When Eu$_{2}$PBr in R-3m, #166 is calculated with r2SCAN, the unit cell volume (hexagonal axes) is 349.4 Å³, the number of atoms in the cell is 12 and the volume per atom is 29.12 Å³.